Simulation summary

* FeO2I in C2/m, monoclinic: optPBE-vdW net magnetic moment 0.00 μB/formula unit